According to DFT-LDA, monoclinic Ba$_4$PIBr$_4$ (Cm) (remark: doubtful: it includes the strain energy of another functional's geometry) has a ΔH$_{mix}$ relative to Ba$_4$PI$_5$ (C2/m) and Ba$_4$PBr$_5$ (C2/m) of 4.044 meV/atom.